Calculations on tetragonal titanium beryllide with r²SCAN+D3 yield a total magnetic moment of 0.00 μB/formula unit.
Calculations on ThNiC2 [Amm2] with r2SCAN yield a M_tot per f.u. of 0.00 Bohr magnetons.
Calculations on V2MnFe [P4/mmm, #123] with PBE yield a net magnetic moment of 0.61 μB per formula unit.
With r²SCAN+rVV10, we obtain for Cs3ThNp2Se6 [C2/m, #12] a magnetic moment of 8.65 μB/formula unit.
Calculations on HgP2 [Pna2_1, #33] with r²SCAN+rVV10 yield a total magnetic moment per formula unit of 0.00 μB.
Calculations on Ba3As2 (barium arsenide) [Pnma, #62] with r²SCAN+rVV10 yield a net magnetic moment of 0.00 μB/formula unit.
With r2SCAN, we obtain for Sr3AsN [Pnma] a net moment per formula unit of 0.00 μB.
With r2SCAN, we obtain for KSb4F13 [I-4, #82] a net moment per formula unit of 0.00 μB.
Calculations on Fe2Pt8Co5Ni [I-42m, #121] with PBE (remark: another spin order may be lower) yield a total spin moment of 17.73 μB per formula unit.
Calculations on NaRe8Te8Se8Cl31 [P1, #1] with HSE06+D3 yield a total spin moment of 0.00 μB/formula unit.
Calculations on CaMgSn2Sb4 [R-3m, #166] with r²SCAN+rVV10 yield a magnetic moment of 0.00 μB per formula unit.
Calculations on Cu2MoBr6 [R-3, #148] with r²SCAN+D3(BJ) yield a total magnetic moment of 2.00 μB per formula unit.
With r2SCAN, we obtain for Ni4AlAs3 [P-6m2] a net magnetic moment of 0.00 μB per formula unit.
Calculations on Ba4Ir2O9 [P-3m1, #164] with r2SCAN (remark: the magnetic order is undecided) yield a net moment per formula unit of 4.00 μB.
With r2SCAN, we obtain for Ti2Co3In [P-3m1, #164] a net moment of 2.01 μB/formula unit.
With WC, we obtain for tetragonal SRO [I4/mcm, #140] a net magnetic moment of 1.81 μB per formula unit.